{"compound": "(10-2) LiLa2MoO6 surface", "space_group": "P21/c", "method": "r2SCAN", "surface energy [J/m2]": 0.93}
{"compound": "NbVCo2", "space_group": "P4/mmm", "method": "r2SCAN", "elastic constant (C11) [GPa]": 287, "elastic constant (C12) [GPa]": 142, "elastic constant (C13) [GPa]": 159, "elastic constant (C33) [GPa]": 300, "elastic constant (C44) [GPa]": 101, "elastic constant (C66) [GPa]": 97.7}
{"compound": "Zr0.47Hf0.29Y0.19Ti0.05O1.91 glass", "method": "r2SCAN+rVV10", "remark": "a learned potential made the glass; this method failed its lab check; its conductivities tend to be low", "Allen-Feldman thermal conductivity (600 K) [W/(m K)]": 1.10}
{"compound": "Pnma Nb2C(201) on Pnma TiB(101)", "method": "r2SCAN+rVV10", "work of separation [J/m²]": 6.66, "shortest distance across [Å]": 2.08, "contact potential [eV]": 0.68}